| formula | space group | method | result |
|---|---|---|---|
| orthorhombic ULiCsS3 | #63 | r2SCAN+rVV10 | quadrupole coupling size (Li) 0.059 MHz; highest NQR line (Li) 0.032 MHz |
| rhombohedral La8As3Te4S | #166 | r2SCAN+rVV10 | quadrupole coupling size (S) 0.449 MHz; highest NQR line (S) 0.224 MHz |
| La2Co2Ag | Cmmm | r²SCAN | quadrupole coupling size (Co) 29.5 MHz; highest NQR line (Co) 6.16 MHz; field gradient Vzz (Ag) -11.6 ×10²¹ V/m²; field gradient's asymmetry (Ag) 0.13 |
| trigonal La2CaN | #164 | r2SCAN+rVV10 | quadrupole coupling size (La) 13.2 MHz; highest NQR line (La) 2.84 MHz; field gradient Vzz (N) 0.10 ×10²¹ V/m²; field gradient's asymmetry (N) 0.00; quadrupole coupling size (N) 0.048 MHz; highest NQR line (N) 0.036 MHz |